First-principles data

| crystal | space group | system | functional | theoretical photodiode band gap [eV] |
|---|---|---|---|---|
| CaHfS3 | Pnma | wavelength: 355, thickness: 2000, diameter: 80, bias: 5, gap: HSE06, bands: semilocal | HSE06, with r2SCAN's spin-orbit correction | 2.27 |